Crystal	Symmetry	Method	Result
RbKCuP	P21/m	PET-OMat-S (machine-learned potential)	volume of the conventional unit cell (8 atoms) 227.6 Å³
monoclinic lithium germanide (Li3Ge)	C2/m	PBE	volume of the conventional unit cell (32 atoms) 486.7 Å³
hexagonal Tm-Ni-Ga-Al compound TmNi2Ga2Al	P6/mmm	PBE	volume of the conventional unit cell 280.6 Å³; number of atoms in the cell 18
rhombohedral Sb2Te3	R-3m	PBE+D3	volume of the conventional unit cell (hexagonal axes) 495.9 Å³; number of atoms in the cell 15
wurtzite BeTe	-	SevenNet-l3i5 (machine-learned potential)	volume of the conventional unit cell (Z = 2) 91.70 Å³
monoclinic platinum selenide (Pt3Se2)	P2_1/c	r2SCAN+rVV10	volume of the conventional unit cell 1091 Å³; number of atoms in the cell 60
monoclinic IrSrO3	-	PBEsol	volume of the conventional unit cell 747.0 Å³; number of formula units Z 12
cubic titanium vanadium cobalt nitride (TiVCo6N2)	Fm-3m	MACE-MPA-0 (machine-learned potential)	volume of the conventional unit cell 414.1 Å³; number of formula units Z 4
monoclinic strontium oxide (SrO2)	C2/c	PET-OMAD-S (machine-learned potential)	volume of the conventional unit cell 176.9 Å³; number of atoms in the cell 12
rhombohedral cadmium manganese telluride (CdMnTe2)	R-3m	MACE-MPA-0 (machine-learned potential)	volume of the conventional unit cell (hexagonal axes) 321.0 Å³; number of formula units Z 3
YHf2Rh3	P4/mmm	LDA	volume of the conventional unit cell 104.2 Å³; number of formula units Z 1
tetragonal Th3Bi2O7Se2	P4/nmm	r2SCAN+rVV10	volume of the conventional unit cell (28 atoms) 499.5 Å³
rhombohedral BaTiO3	R3m	LDA	volume of the conventional unit cell (hexagonal axes) 186.1 Å³; number of formula units Z 3
cubic barium iridium bromide (Ba3IrBr3)	Pm-3m	r2SCAN+rVV10	volume of the conventional unit cell (7 atoms) 260.9 Å³; volume per atom 37.27 Å³
tetragonal WSbOF9	P4/n	r2SCAN+rVV10	volume of the conventional unit cell (24 atoms) 317.0 Å³
D8₈ Mn5Si3	-	OFR2	volume of the conventional unit cell 192.3 Å³; number of formula units Z 2
monoclinic Ni2PdPtSi2Ge2	Pm	PBEsol	volume of the conventional unit cell 111.7 Å³; number of formula units Z 1
monoclinic calcium tin arsenide (Ca4SnAs4)	P2_1	r2SCAN	volume of the conventional unit cell 478.4 Å³; number of formula units Z 2
tetragonal Ta-Mo compound TaMo8	I4/mmm	optB88-vdW	volume of the conventional unit cell (Z = 2) 290.9 Å³
body-centered tetragonal In	-	r2SCAN-L	volume of the conventional unit cell 54.57 Å³; number of atoms in the cell 2; volume per atom 27.28 Å³
monoclinic Bi2Sb2S3Te3	Cm	rev-vdW-DF2	volume of the conventional unit cell 583.2 Å³; number of formula units Z 2
rhombohedral magnesium cadmium zinc oxide (MgCd2ZnO4)	R3m	MACE-MPA-0 (machine-learned potential)	volume of the conventional unit cell (hexagonal axes) 349.7 Å³; number of formula units Z 3; volume per atom 14.57 Å³
ZnSnN2	R3m	PBEsol	volume of the conventional unit cell (hexagonal axes, Z = 3) 161.4 Å³
tetragonal potassium platinum fluoride (K35PtF39)	P4/m	r2SCAN+rVV10	volume of the conventional unit cell 1442 Å³; number of formula units Z 1